trigonal Ti<sub>2</sub>Ni<sub>4</sub>Cu<sub>3</sub> [P-3m1] | r²SCAN | elastic constant (C11): 293 GPa | elastic constant (C12): 163 GPa | elastic constant (C13): 112 GPa | elastic constant (C33): 319 GPa | elastic constant (C44): 43.3 GPa | elastic constant (C14): 53.5 GPa
orthorhombic HfBi<sub>2</sub> [Pnnm] | r2SCAN+rVV10 | elastic constant (C11): 132 GPa | elastic constant (C12): 55.4 GPa | elastic constant (C13): 53.9 GPa | elastic constant (C22): 133 GPa | elastic constant (C23): 59.6 GPa | elastic constant (C33): 115 GPa
hexagonal La<sub>4</sub>Zn<sub>3</sub>Si<sub>5</sub> [P-6m2] | r²SCAN | elastic constant (C11): 167 GPa | elastic constant (C12): 49.8 GPa | elastic constant (C13): 44.5 GPa | elastic constant (C33): 130 GPa | elastic constant (C44): 63.4 GPa
monoclinic ordered RhSn<sub>0.25</sub>Ge<sub>0.75</sub> [Pm] | r²SCAN | elastic constant (C46): -3.4 GPa
AsSeS [C2/m] | r2SCAN+rVV10 | elastic constant (C46): -1.2 GPa
RbGaPH [P3m1] | r²SCAN | elastic constant (C11): 99.9 GPa | elastic constant (C12): 25.5 GPa | elastic constant (C13): 20.8 GPa | elastic constant (C33): 48.2 GPa | elastic constant (C44): 26.0 GPa | elastic constant (C14): -15.1 GPa
tetragonal MgRu<sub>2</sub>P<sub>2</sub> [I4/mmm] | r²SCAN | elastic constant (C11): 309 GPa | elastic constant (C12): 146 GPa | elastic constant (C13): 102 GPa | elastic constant (C33): 256 GPa | elastic constant (C44): 43.5 GPa | elastic constant (C66): 147 GPa
triclinic C<sub>11</sub>H<sub>8</sub>BrNO<sub>3</sub> [P-1] | r2SCAN+rVV10 | elastic constant (C11): 15.4 GPa | elastic constant (C12): 11.0 GPa | elastic constant (C13): 12.1 GPa | elastic constant (C22): 41.6 GPa | elastic constant (C23): 10.4 GPa | elastic constant (C33): 17.9 GPa
orthorhombic SrBi<sub>2</sub>Ta<sub>2</sub>O<sub>9</sub> [Cmc2<sub>1</sub>] | r2SCAN+rVV10 and r2SCAN | elastic constant (C11): 104 GPa | elastic constant (C12): 1.2 GPa | elastic constant (C13): 11.8 GPa | elastic constant (C22): 177 GPa | elastic constant (C23): 73.4 GPa | elastic constant (C33): 173 GPa
triclinic C<sub>14</sub>H<sub>10</sub>N<sub>2</sub>O<sub>4</sub>PtS<sub>4</sub> [P-1] | r2SCAN+rVV10 | elastic constant (C11): 38.7 GPa | elastic constant (C12): 18.1 GPa | elastic constant (C13): 38.1 GPa | elastic constant (C22): 20.4 GPa | elastic constant (C23): 21.9 GPa | elastic constant (C33): 70.6 GPa
Ta2Nb3Fe [Cmmm] | r²SCAN | elastic constant (C44): 57.3 GPa | elastic constant (C55): 23.9 GPa | elastic constant (C66): 65.3 GPa
cubic ScMgZnGa [F-43m] | r²SCAN | elastic constant (C11): 112 GPa | elastic constant (C12): 52.3 GPa | elastic constant (C44): 63.0 GPa
orthorhombic MgFeAl<sub>4</sub> [Pmma] | r²SCAN | elastic constant (C44): 67.2 GPa | elastic constant (C55): 61.6 GPa | elastic constant (C66): 89.4 GPa
Sr2YNi2GaO7 [Ima2] | r2SCAN+U | elastic constant (C11): 210 GPa | elastic constant (C12): 67.9 GPa | elastic constant (C13): 59.7 GPa | elastic constant (C22): 216 GPa | elastic constant (C23): 59.8 GPa | elastic constant (C33): 246 GPa
tetragonal Y<sub>2</sub>Ni<sub>3</sub>AuGe<sub>4</sub> [P-4m2] | r²SCAN | elastic constant (C11): 205 GPa | elastic constant (C12): 67.0 GPa | elastic constant (C13): 106 GPa | elastic constant (C33): 199 GPa | elastic constant (C44): 60.1 GPa | elastic constant (C66): 37.1 GPa
Hf2TiIrAu2Al3 [Amm2] | r²SCAN | elastic constant (C11): 238 GPa | elastic constant (C12): 129 GPa | elastic constant (C13): 127 GPa | elastic constant (C22): 219 GPa | elastic constant (C23): 112 GPa | elastic constant (C33): 235 GPa